Rb2Te2 (space group Cmmm) by r2SCAN+rVV10 => magnetic moment per atom 0.00 Bohr magnetons per atom
Tb2RuS4 (space group Pbam) by r2SCAN => density 6.48 g/cm3, ΔE vs. competing phases 162 meV/atom